Calculated properties

1. CsLuUS5 [Cmcm, #63]: r²SCAN+rVV10 unit-cell volume (Z = 4) 854.1 Å³